{"compound": "trigonal CaSb₄Te₇", "space_group": "P-3m1, trigonal", "system": "calculated at 300 K", "method": "r2SCAN+rVV10", "single-grain lattice thermal conductivity κl (a axis, 100 nm grain) [W/(m·K)]": 1.6, "intragrain lattice thermal conductivity along b for a grain size of 100 nm [W/(m·K)]": 1.6, "lattice thermal conductivity κL of an individual 100 nm crystallite along the c axis [W/(m·K)]": 0.30}
{"compound": "hexagonal NaNbSeS", "space_group": "P6₃mc, hexagonal", "system": "calculated at 600 K", "method": "r2SCAN", "single-grain lattice thermal conductivity κl (a axis, 100 nm grain) [W/(m·K)]": 5.0, "intragrain lattice thermal conductivity along b for a grain size of 100 nm [W/(m·K)]": 5.0, "lattice thermal conductivity κL of an individual 100 nm crystallite along the c axis [W/(m·K)]": 1.2}
{"compound": "monoclinic K₄IrO₄", "space_group": "C2/m, monoclinic", "system": "calculated at 300 K", "method": "r2SCAN", "single-grain lattice thermal conductivity κl (a axis, 100 nm grain) [W/(m·K)]": 1.1, "intragrain lattice thermal conductivity along b for a grain size of 100 nm [W/(m·K)]": 1.6, "lattice thermal conductivity κL of an individual 100 nm crystallite along the c axis [W/(m·K)]": 1.3}
{"compound": "orthorhombic BaSm₂S₄", "space_group": "Pnma, orthorhombic", "system": "calculated at 600 K", "method": "r2SCAN+rVV10", "single-grain lattice thermal conductivity κl (a axis, 100 nm grain) [W/(m·K)]": 0.76, "intragrain lattice thermal conductivity along b for a grain size of 100 nm [W/(m·K)]": 1.8, "lattice thermal conductivity κL of an individual 100 nm crystallite along the c axis [W/(m·K)]": 0.97}
{"compound": "strontianite (strontium carbonate)", "system": "calculated at 300 K", "method": "r2SCAN", "single-grain lattice thermal conductivity κl (a axis, 100 nm grain) [W/(m·K)]": 2.7, "intragrain lattice thermal conductivity along b for a grain size of 100 nm [W/(m·K)]": 3.0, "lattice thermal conductivity κL of an individual 100 nm crystallite along the c axis [W/(m·K)]": 2.8}
{"compound": "ν-samarium borate", "system": "calculated at 300 K", "method": "r2SCAN", "single-grain lattice thermal conductivity κl (a axis, 100 nm grain) [W/(m·K)]": 2.7, "intragrain lattice thermal conductivity along b for a grain size of 100 nm [W/(m·K)]": 2.5, "lattice thermal conductivity κL of an individual 100 nm crystallite along the c axis [W/(m·K)]": 2.6}
{"compound": "monoclinic NiRuSe₄", "space_group": "P2₁/c, monoclinic", "system": "calculated at 300 K", "method": "r2SCAN", "single-grain lattice thermal conductivity κl (a axis, 100 nm grain) [W/(m·K)]": 6.5, "intragrain lattice thermal conductivity along b for a grain size of 100 nm [W/(m·K)]": 7.5, "lattice thermal conductivity κL of an individual 100 nm crystallite along the c axis [W/(m·K)]": 7.6}
{"compound": "monoclinic CrAsSe₄", "space_group": "C2/m, monoclinic", "system": "calculated at 600 K", "method": "r2SCAN+rVV10", "remark": "metallic, and in good metals electrons carry most of the heat; the lattice part leaves out scattering by electrons, so may be too high", "single-grain lattice thermal conductivity κl (a axis, 100 nm grain) [W/(m·K)]": 1.1, "intragrain lattice thermal conductivity along b for a grain size of 100 nm [W/(m·K)]": 3.1, "lattice thermal conductivity κL of an individual 100 nm crystallite along the c axis [W/(m·K)]": 3.8}
{"compound": "orthorhombic MgScMoO₄", "space_group": "Imma, orthorhombic", "system": "calculated at 600 K", "method": "r2SCAN+U", "single-grain lattice thermal conductivity κl (a axis, 100 nm grain) [W/(m·K)]": 7.8, "intragrain lattice thermal conductivity along b for a grain size of 100 nm [W/(m·K)]": 7.4, "lattice thermal conductivity κL of an individual 100 nm crystallite along the c axis [W/(m·K)]": 7.5}
{"compound": "Mo2Si4O7(PO4)4", "space_group": "P-1", "system": "at 300 K", "method": "r2SCAN+U", "intragrain lattice thermal conductivity along b for a grain size of 100 nm [W/(m·K)]": 1.3}
{"compound": "rhombohedral yttrium orthoaluminate (YAlO₃)", "space_group": "R-3c, rhombohedral", "system": "calculated at 300 K", "method": "r2SCAN", "single-grain lattice thermal conductivity κl (a axis, 100 nm grain) [W/(m·K)]": 3.5, "intragrain lattice thermal conductivity along b for a grain size of 100 nm [W/(m·K)]": 3.5, "lattice thermal conductivity κL of an individual 100 nm crystallite along the c axis [W/(m·K)]": 4.4}
{"compound": "rhombohedral Mg₂NbMoO₆", "space_group": "R3, rhombohedral", "system": "calculated at 600 K", "method": "r2SCAN+U", "single-grain lattice thermal conductivity κl (a axis, 100 nm grain) [W/(m·K)]": 3.3, "intragrain lattice thermal conductivity along b for a grain size of 100 nm [W/(m·K)]": 3.3, "lattice thermal conductivity κL of an individual 100 nm crystallite along the c axis [W/(m·K)]": 3.6}
{"compound": "tetragonal platinum monosulfide (PtS)", "space_group": "P4₂/m, tetragonal", "system": "calculated at 300 K", "method": "r2SCAN", "single-grain lattice thermal conductivity κl (a axis, 100 nm grain) [W/(m·K)]": 13, "intragrain lattice thermal conductivity along b for a grain size of 100 nm [W/(m·K)]": 13, "lattice thermal conductivity κL of an individual 100 nm crystallite along the c axis [W/(m·K)]": 12}
{"compound": "Nb2Ir2GaSb", "space_group": "I-42d", "system": "at 600 K", "method": "r2SCAN", "single-grain lattice thermal conductivity κl (a axis, 100 nm grain) [W/(m·K)]": 6.0, "intragrain lattice thermal conductivity along b for a grain size of 100 nm [W/(m·K)]": 6.0, "lattice thermal conductivity κL of an individual 100 nm crystallite along the c axis [W/(m·K)]": 5.4}
{"compound": "trigonal BaMn(PO₄)₂", "space_group": "P-3, trigonal", "system": "calculated at 300 K", "method": "r2SCAN+U", "single-grain lattice thermal conductivity κl (a axis, 100 nm grain) [W/(m·K)]": 4.2, "intragrain lattice thermal conductivity along b for a grain size of 100 nm [W/(m·K)]": 4.2, "lattice thermal conductivity κL of an individual 100 nm crystallite along the c axis [W/(m·K)]": 1.5}
{"compound": "monoclinic Sr₅Ga₆O₁₄", "space_group": "P2₁/c, monoclinic", "system": "calculated at 600 K", "method": "r2SCAN", "single-grain lattice thermal conductivity κl (a axis, 100 nm grain) [W/(m·K)]": 1.1, "intragrain lattice thermal conductivity along b for a grain size of 100 nm [W/(m·K)]": 1.1, "lattice thermal conductivity κL of an individual 100 nm crystallite along the c axis [W/(m·K)]": 0.84}
{"compound": "monoclinic Bi₂MgS₄", "space_group": "C2/m, monoclinic", "system": "calculated at 300 K", "method": "r2SCAN", "single-grain lattice thermal conductivity κl (a axis, 100 nm grain) [W/(m·K)]": 1.3, "intragrain lattice thermal conductivity along b for a grain size of 100 nm [W/(m·K)]": 3.0, "lattice thermal conductivity κL of an individual 100 nm crystallite along the c axis [W/(m·K)]": 0.63}
{"compound": "Be₃Al₂Si₆O₁₈ beryl", "system": "calculated at 600 K", "method": "r2SCAN", "single-grain lattice thermal conductivity κl (a axis, 100 nm grain) [W/(m·K)]": 4.6, "intragrain lattice thermal conductivity along b for a grain size of 100 nm [W/(m·K)]": 4.6, "lattice thermal conductivity κL of an individual 100 nm crystallite along the c axis [W/(m·K)]": 6.2}
{"compound": "ErOF", "space_group": "R-3m", "system": "at 300 K", "method": "r2SCAN", "single-grain lattice thermal conductivity κl (a axis, 100 nm grain) [W/(m·K)]": 5.2, "intragrain lattice thermal conductivity along b for a grain size of 100 nm [W/(m·K)]": 5.2, "lattice thermal conductivity κL of an individual 100 nm crystallite along the c axis [W/(m·K)]": 3.4}
{"compound": "Sn3O4", "space_group": "P42/mbc", "system": "at 600 K", "method": "r2SCAN", "single-grain lattice thermal conductivity κl (a axis, 100 nm grain) [W/(m·K)]": 1.8, "intragrain lattice thermal conductivity along b for a grain size of 100 nm [W/(m·K)]": 1.8, "lattice thermal conductivity κL of an individual 100 nm crystallite along the c axis [W/(m·K)]": 3.4}
{"compound": "monoclinic BaCa₄Te₅", "space_group": "C2/m, monoclinic", "system": "calculated at 300 K", "method": "r2SCAN+rVV10", "single-grain lattice thermal conductivity κl (a axis, 100 nm grain) [W/(m·K)]": 2.4, "intragrain lattice thermal conductivity along b for a grain size of 100 nm [W/(m·K)]": 2.8, "lattice thermal conductivity κL of an individual 100 nm crystallite along the c axis [W/(m·K)]": 2.4}
{"compound": "tetragonal BaNi₂Sn₂O₇", "space_group": "I4/mmm, tetragonal", "system": "calculated at 300 K", "method": "r2SCAN+U", "single-grain lattice thermal conductivity κl (a axis, 100 nm grain) [W/(m·K)]": 5.4, "intragrain lattice thermal conductivity along b for a grain size of 100 nm [W/(m·K)]": 5.4, "lattice thermal conductivity κL of an individual 100 nm crystallite along the c axis [W/(m·K)]": 2.9}
{"compound": "orthorhombic SrAl₂Te₂Se₂", "space_group": "Cccm, orthorhombic", "system": "calculated at 300 K", "method": "r2SCAN+rVV10", "single-grain lattice thermal conductivity κl (a axis, 100 nm grain) [W/(m·K)]": 1.5, "intragrain lattice thermal conductivity along b for a grain size of 100 nm [W/(m·K)]": 0.72, "lattice thermal conductivity κL of an individual 100 nm crystallite along the c axis [W/(m·K)]": 0.63}
{"compound": "Cr2(PO4)I", "space_group": "P21/c", "system": "at 300 K", "method": "r2SCAN+U", "single-grain lattice thermal conductivity κl (a axis, 100 nm grain) [W/(m·K)]": 2.1, "intragrain lattice thermal conductivity along b for a grain size of 100 nm [W/(m·K)]": 1.7, "lattice thermal conductivity κL of an individual 100 nm crystallite along the c axis [W/(m·K)]": 2.3}
{"compound": "KLi3B4O8", "space_group": "R-3", "system": "at 300 K", "method": "r2SCAN", "single-grain lattice thermal conductivity κl (a axis, 100 nm grain) [W/(m·K)]": 1.8, "intragrain lattice thermal conductivity along b for a grain size of 100 nm [W/(m·K)]": 1.8, "lattice thermal conductivity κL of an individual 100 nm crystallite along the c axis [W/(m·K)]": 1.5}
{"compound": "Ba6Lu2W3O18", "space_group": "R-3m", "system": "at 600 K", "method": "r2SCAN", "single-grain lattice thermal conductivity κl (a axis, 100 nm grain) [W/(m·K)]": 1.6, "intragrain lattice thermal conductivity along b for a grain size of 100 nm [W/(m·K)]": 1.6, "lattice thermal conductivity κL of an individual 100 nm crystallite along the c axis [W/(m·K)]": 1.1}
{"compound": "orthorhombic BaSrSi₄", "space_group": "Pnma, orthorhombic", "system": "calculated at 300 K", "method": "r2SCAN", "single-grain lattice thermal conductivity κl (a axis, 100 nm grain) [W/(m·K)]": 0.74, "intragrain lattice thermal conductivity along b for a grain size of 100 nm [W/(m·K)]": 0.95, "lattice thermal conductivity κL of an individual 100 nm crystallite along the c axis [W/(m·K)]": 0.71}
{"compound": "rhombohedral MgMn(CO₃)₂", "space_group": "R-3, rhombohedral", "system": "calculated at 600 K", "method": "r2SCAN+U", "single-grain lattice thermal conductivity κl (a axis, 100 nm grain) [W/(m·K)]": 4.0, "intragrain lattice thermal conductivity along b for a grain size of 100 nm [W/(m·K)]": 4.0, "lattice thermal conductivity κL of an individual 100 nm crystallite along the c axis [W/(m·K)]": 3.0}
{"compound": "tetragonal Cs₂Ag₂TiS₄", "space_group": "P4₂/mcm, tetragonal", "system": "calculated at 300 K", "method": "r2SCAN+rVV10", "single-grain lattice thermal conductivity κl (a axis, 100 nm grain) [W/(m·K)]": 0.87, "intragrain lattice thermal conductivity along b for a grain size of 100 nm [W/(m·K)]": 0.87, "lattice thermal conductivity κL of an individual 100 nm crystallite along the c axis [W/(m·K)]": 0.51}
{"compound": "orthorhombic V₂O₃F", "space_group": "Amm2, orthorhombic", "system": "calculated at 300 K", "method": "r2SCAN+U", "single-grain lattice thermal conductivity κl (a axis, 100 nm grain) [W/(m·K)]": 18, "intragrain lattice thermal conductivity along b for a grain size of 100 nm [W/(m·K)]": 11, "lattice thermal conductivity κL of an individual 100 nm crystallite along the c axis [W/(m·K)]": 6.2}
{"compound": "orthorhombic SrAl₂Se₂S₂", "space_group": "Cccm, orthorhombic", "system": "calculated at 600 K", "method": "r2SCAN+rVV10", "single-grain lattice thermal conductivity κl (a axis, 100 nm grain) [W/(m·K)]": 1.7, "intragrain lattice thermal conductivity along b for a grain size of 100 nm [W/(m·K)]": 0.98, "lattice thermal conductivity κL of an individual 100 nm crystallite along the c axis [W/(m·K)]": 0.77}
{"compound": "triclinic Gd₂NBr₃", "space_group": "P-1, triclinic", "system": "calculated at 600 K", "method": "r2SCAN+rVV10", "single-grain lattice thermal conductivity κl (a axis, 100 nm grain) [W/(m·K)]": 0.46, "intragrain lattice thermal conductivity along b for a grain size of 100 nm [W/(m·K)]": 0.49, "lattice thermal conductivity κL of an individual 100 nm crystallite along the c axis [W/(m·K)]": 0.68}